formula; symmetry; theory; remark; net magnetic moment [μB per formula unit]
cubic AgAsCd; F-43m, cubic; r2SCAN; -; 0.00
monoclinic HfMoSe8Sn2; C2/m, monoclinic; mBEEF; another spin order may be lower; 1.98